Calculated properties

Calculations on L12 zirconium trialuminide with SevenNet-0 (machine-learned potential) yield a lowest optical phonon at the zone centre (negative if imaginary) of 172.1 cm⁻¹.
With rVV10, we obtain for indium antimonide a calculated gap between filled and empty levels of 0.000 eV.
With r²SCAN, we obtain for orthorhombic NbVB<sub>3</sub> (Cmcm) a states at the Fermi level of 0.36 per eV per atom.
Calculations on monoclinic Ba<sub>4</sub>InIr<sub>3</sub>O<sub>12</sub> (C2/m) with r²SCAN yield a log moment slope with log volume of 1.37 and a hydrostatic bulk modulus of 120 GPa.
Calculations on monoclinic Sr<sub>5</sub>CaTe<sub>6</sub> (C2/m) with r²SCAN+rVV10 yield an elastic constant (C11) of 67.4 GPa, an elastic constant (C12) of 18.7 GPa, an elastic constant (C13) of 26.1 GPa, an elastic constant (C22) of 67.4 GPa, an elastic constant (C23) of 26.1 GPa and an elastic constant (C33) of 59.8 GPa.
With HSE, we obtain for tetragonal Sr<sub>2</sub>PdAg (P4/mmm) a formation energy of -0.44 eV/atom.
With r²SCAN, we obtain for orthorhombic calcium selenate (Cmcm) a r2SCAN gap without the coupling of 4.61 eV.
Calculations on Sc3Au2Zn3 (P-62m) with r²SCAN+SOC yield a volume of 18.8 Å³/atom.
With r²SCAN, we obtain for hexagonal ScMo<sub>2</sub>AlC<sub>2</sub> (P6<sub>3</sub>/mmc) a superconducting gap of 0.57 meV, a gap spread of 49 %, a London penetration depth of 91 nm, a coherence length of 61 nm, a Sommerfeld coefficient with phonon enhancement of 12 mJ/(K² mol of formula units) and a states of both spins at Fermi level of 0.52 per eV per atom.
With HSE, we obtain for hexagonal Zn<sub>2</sub>InGaO<sub>5</sub> (P6<sub>3</sub>/mmc) a least vertical distance from the electrons' band to the next, near its edge, in HSE06, up to 5 eV of 0.43 eV.
Calculations on tetragonal LaZnSbO (P4/nmm) (temperature: 300) with Boltzmann equation in PET-MAD, on a structure that the potential relaxed and DFT didn't yield a share of the lattice thermal conductivity that is tunnelling between modes at 300 K by the Boltzmann equation in a learned potential of 4.10 %, a share of the heat-carrying phonons' scattering that is by four-phonon collisions at 300 K by the Boltzmann equation in a learned potential of 15.7 %, a free path beyond which half of the heat is carried at 300 K by the Boltzmann equation in a learned potential of 11.4 nm, a lattice thermal conductivity along a at 300 K by the Boltzmann equation in a learned potential of 3.72 W/(m K), a lattice thermal conductivity along b at 300 K by the Boltzmann equation in a learned potential of 3.72 W/(m K) and a lattice thermal conductivity along c at 300 K by the Boltzmann equation in a learned potential of 1.15 W/(m K).
Calculations on rhombohedral sodium metathioborate(01-12) (R-3c) with r²SCAN+rVV10 yield a surface energy of 0.29 J/m2.